Simulation summary

Li5ZnNbN4 [Pmmn], C on N's site / the study of a defect (r2SCAN, along one configuration coordinate) / room-temperature width of the acceptor's emission band 0.50 eV / defect's Huang-Rhys factor 7.3